Simulation summary

Ta2Mo (space group Fmmm) / EAM (force field) / conventional cell volume (12 atoms): 204.8 Å³
NiRh2O4 (space group I41md) / r2SCAN+U / volume of the conventional unit cell (28 atoms): 308.3 Å³
Y2HfN3 (space group Immm) / r2SCAN / unit cell volume (Z = 2): 160.9 Å³
C54 titanium disilicide (space group Fddd) / CHGNet 0.3.0 (machine-learned potential) / volume of the unit cell (24 atoms): 339.9 Å³
Fe3O4F (space group P-1) / r2SCAN+U / unit cell volume (16 atoms): 182.2 Å³
BaTi3Ga5 (space group Pmm2) / r2SCAN / unit cell volume: 1445 Å³ / number of atoms in the cell: 72
selenium dioxide (SeO2) (space group P41212) / r2SCAN / unit cell volume (Z = 4): 176.7 Å³
TiIrCoAl (space group F-43m) / PET-OMat-S (machine-learned potential) / conventional cell volume (16 atoms): 218.0 Å³